Computed values

Al4CuCo3 (space group P4/mmm) by r²SCAN -> average formation energy E_f for a vacancy set 0.94 eV
ordered ZrSn0.5Si1.5 (space group C2221) by r²SCAN -> average formation energy E_f for a vacancy set 1.95 eV
Rh3Re2Ta (space group P2/c) by r²SCAN -> average formation energy E_f for a vacancy set 2.88 eV
In5Pu (space group Cmmm) by r²SCAN -> average formation energy E_f for a vacancy set 0.35 eV